First-principles data

(11-1)-oriented NiO12P4Zn surface (space group C2/c), top layer half a plane of O, then Zn (out of ZnO), O, PO, O, O, O, PO, P (out of PO) and O, from the bulk band edges / r2SCAN+U / surface electron affinity (EA): 4.52 eV
(001)-oriented BaF7P surface (space group P-1), top layer half a plane of F, then F and F, from the bulk band edges / HSE06 hybrid DFT / surface electron affinity (EA): 0.81 eV
YFBr2, sheet / HSEsol / electron affinity (EA): 3.34 eV
ClCoF, two-dimensional crystal / DFT (PBEsol) / electron affinity (EA): 5.51 eV